Computed values

| crystal | symmetry | theory | result |
|---|---|---|---|
| Rb3AcU2Te6 | C2/m | r²SCAN+rVV10 | electron effective mass me* along the b direction 0.38 m0; effective mass of electrons at an angle of 2° to the crystallographic a axis 0.40 m0; effective mass of electrons at an angle of 2° to the normal of the ab plane 0.68 m0 |
| RbBeH3 | P21/c | r²SCAN | electron effective mass me* along the b direction 0.41 m0; conduction-band effective mass along c 1.3 m0; effective electron mass along a* 7.1 m0 |
| Sn3O4 | P42/mbc | r²SCAN | electron effective mass in the ab plane 0.33 m0; conduction-band effective mass along c 0.40 m0 |
| C15H19ClN2Pd | P-1 | r²SCAN+rVV10 | me* at 4° from b 7.0 m0; conduction-band effective mass 10° off the bc-plane normal 38 m0 |
| KHfS₂F | P2₁/m | r²SCAN | electron effective mass me* along the b direction 0.28 m0; conduction-band effective mass along c 3.2 m0 |
| Rb₃CeAc₂Se₆ | C2/m | r²SCAN+rVV10 | electron effective mass along [100] 18 m0; electron effective mass me* along the b direction 18 m0 |
| RaGaAlO₄ | P321 | r²SCAN | electron effective mass in the ab plane 0.37 m0; conduction-band effective mass along c 0.44 m0 |
| YbFeOSe | P6₃mc | r²SCAN | electron effective mass in the ab plane 4.5 m0; conduction-band effective mass along c 2.1 m0 |
| CsICl₆ | C2/c | r²SCAN+rVV10 | electron effective mass along an axis tilted 16 degrees from [101] 1.3 m0; electron effective mass along an axis tilted 15 degrees from [101̄] 4.9 m0; electron effective mass me* along the b direction 8.9 m0 |
| Ba₃TiO₅ | I4/mcm | r²SCAN | electron effective mass in the ab plane 1.8 m0; conduction-band effective mass along c 1.1 m0 |
| SrSiTeO₆ | P3̄1c | r²SCAN | electron effective mass in the ab plane 0.49 m0; conduction-band effective mass along c 1.1 m0 |
| Ca₂CuF₈ | C2/m | r²SCAN | electron effective mass me* along the b direction 10 m0; effective mass of electrons at an angle of 31° to the normal of the ab plane 13 m0 |
| LiAl₅Se₈ | P4̄2m | r²SCAN+rVV10 | electron effective mass in the ab plane 0.33 m0; conduction-band effective mass along c 1.1 m0 |
| RbSrPSe₄ | P2₁/m | r²SCAN+rVV10 | electron effective mass me* along the b direction 0.50 m0; conduction-band effective mass along c 0.83 m0; effective electron mass along a* 1.2 m0 |
| BaMn2F6 | P-31m | r²SCAN+U | electron effective mass in the ab plane 0.53 m0; conduction-band effective mass along c 0.56 m0 |
| Li₂CeAs₂ | P3̄m1 | r²SCAN | electron effective mass in the ab plane 28 m0; conduction-band effective mass along c 34 m0 |
| orthorhombic GdScO₃ | - | r²SCAN | electron effective mass me* along the b direction 4.5 m0; electron effective mass along [100] 4.8 m0; conduction-band effective mass along c 7.8 m0 |
| CsNaRu₂O₈ | C2/m | r²SCAN | conduction-band effective mass 14° off the bc-plane normal 7.8 m0; electron effective mass me* along the b direction 9.7 m0; me* at 14° from c 16 m0 |
| C₂₆H₂₄N₂NiO₂S₄ | P1̄ | r²SCAN+rVV10 | electron effective mass along an axis tilted 17 degrees from [110] 14 m0 |
| BiCuS2 | Pnma | r²SCAN+rVV10 | electron effective mass along [100] 0.33 m0; electron effective mass me* along the b direction 0.95 m0; conduction-band effective mass along c 0.95 m0 |
| As₂TeSe₂ | C2/m | r²SCAN+rVV10 | electron effective mass me* along the b direction 0.10 m0; effective mass of electrons at an angle of 6° to the normal of the ab plane 0.20 m0; effective mass of electrons at an angle of 6° to the crystallographic a axis 4.8 m0 |
| Rb₂LiPaTe₄ | P2/m | r²SCAN+rVV10 | electron effective mass me* along the b direction 3.5 m0 |
| CaAg(SO₄)₂ | P1̄ | r²SCAN | effective mass of electrons at an angle of 5° to the crystallographic a axis 3.1 m0; effective mass of electrons at an angle of 6° to the normal of the ab plane 26 m0 |
| C₁₆H₁₃N₃O₅ | P2₁ | r²SCAN+rVV10 | electron effective mass me* along the b direction 5.3 m0; electron effective mass along [100] 32 m0 |
| NaLiZnP₂O₇ | C222₁ | r²SCAN | electron effective mass me* along the b direction 0.49 m0; electron effective mass along [100] 0.51 m0; conduction-band effective mass along c 0.55 m0 |
| apatite-type Ba₅Mn₃O₁₂F | - | r²SCAN+U | conduction-band effective mass along c 6.2 m0 |
| KDyMgCl₆ | P3̄1c | r²SCAN+rVV10 | electron effective mass in the ab plane 2.0 m0; conduction-band effective mass along c 15 m0 |
| Pb₂Fe(CN)₆ | P3̄ | r²SCAN+rVV10 | electron effective mass in the ab plane 2.0 m0; conduction-band effective mass along c 3.1 m0 |
| Ba₆Cu₃N₅ | P4₂mc | r²SCAN | electron effective mass in the ab plane 0.87 m0; conduction-band effective mass along c 0.69 m0 |
| K2NaAsO4 | P21/m | r²SCAN | effective mass of electrons at an angle of 12° to the crystallographic a axis 0.46 m0; electron effective mass me* along the b direction 0.49 m0; effective mass of electrons at an angle of 12° to the normal of the ab plane 0.50 m0 |
| RbAuPuS₃ | Cmcm | r²SCAN+rVV10 | electron effective mass along [100] 2.6 m0; conduction-band effective mass along c 9.2 m0 |
| CrVMo2O6 | R3 | r²SCAN+U | electron effective mass in the ab plane 15 m0 |